DFT results

Within DFT (LDA), A-type Y2O3 (P-3m1) is found to have a cell volume (Z = 1) of 64.23 Å³.
GaInMg3O6 (R3m) was studied in DFT-PBE, where its cell volume V (hexagonal axes, 33 atoms) equals 409.6 Å³.
Ni2YBaSi2 (P4mm) was studied in DFT-HSE06 (remark: doubtful: it relaxed to a cell whose proportions differ from the given one's by over 8%), where its cell volume (6 atoms) equals 132.1 Å³.
barium monogermanide (Cmcm) was studied in DFT-PBEsol, where its cell volume V equals 255.6 Å³ and its number of formula units Z equals 4.
Th3GdCa4TlBr23 (Pm) was studied in r2SCAN+rVV10, where its unit cell volume (32 atoms) equals 936.0 Å³.
CuIrMoV (Pmmm) was studied in DFT-r2SCAN, where its volume of the unit cell equals 54.11 Å³ and its number of atoms in the cell equals 4.
Within DFT-r2SCAN, gamma-LiFeO2 (I41/amd) is found to have a volume of the unit cell (Z = 4) of 141.9 Å³.
Bi2TlNa3Se6 (C2/m) was studied in r2SCAN+rVV10, where its volume of the unit cell equals 621.8 Å³ and its number of atoms in the cell equals 24.
CuAuBa2As2 (P-6m2) was studied in DFT-PBEsol, where its volume of the conventional unit cell equals 153.0 Å³ and its number of formula units Z equals 1.
ScTiAl6 (P-6m2) was studied in MS1, where its conventional cell volume equals 132.7 Å³ and its number of formula units Z equals 1.
Within DFT-r2SCAN, barium vanadium sulfide (C222_1) is found to have a unit cell volume of 447.1 Å³ and a number of formula units Z of 4.
ditantalum silicide (I4/mcm) was studied in DFT-r2SCAN, where its unit cell volume (Z = 4) equals 192.1 Å³.